First-principles data

Ac2RuO6 in P21/c was studied in r2SCAN meta-GGA, where its volume of the conventional unit cell equals 281.5 Å³ and its number of atoms in the cell equals 18.
Sn4C2TeSe in P-6m2 was studied in MS1, where its volume of the conventional unit cell (8 atoms) equals 161.2 Å³ and its volume per atom equals 20.15 Å³.
Within DFT-LDA, ScCu2Al in Fm-3m is found to have a unit-cell volume of 222.5 Å³ and a number of atoms in the cell of 16.
CsZnInCl6 in P312 was studied in PET-OMAD-S (machine-learned potential), where its volume of the unit cell equals 278.3 Å³ and its number of formula units Z equals 1.
GaB3As3Sb in P3m1 was studied in DFT-LDA, where its unit cell volume equals 131.0 Å³, its number of atoms in the cell equals 8 and its volume per atom equals 16.38 Å³.
CuPt-ordered AsIn2Sb was studied in PET-MAD-S 1.6 (machine-learned potential), where its volume of the conventional unit cell (hexagonal axes) equals 379.0 Å³ and its number of formula units Z equals 3.
FeCo2Sn2S2 in C2/m was studied in DFT (PBEsol), where its unit cell volume equals 209.0 Å³, its number of atoms in the cell equals 14 and its volume per atom equals 14.93 Å³.
La3STe2 in C2/m was studied in r²SCAN+rVV10, where its unit-cell volume equals 739.7 Å³, its number of formula units Z equals 4 and its volume per atom equals 30.82 Å³.
Within r2SCAN meta-GGA, C2TaTh in Pnma is found to have a conventional cell volume of 239.5 Å³ and a number of atoms in the cell of 16.
CdMgSe2 in P-6m2 was studied in rev-vdW-DF2, where its conventional cell volume equals 241.1 Å³ and its number of formula units Z equals 2.
O4SSb4Te in Cmmm was studied in r²SCAN+rVV10, where its volume of the conventional unit cell (Z = 2) equals 344.7 Å³ and its volume per atom equals 17.24 Å³.
N2NiOPb3 in P4/mmm was studied in SOGGA, where its conventional cell volume equals 116.2 Å³ and its number of atoms in the cell equals 7.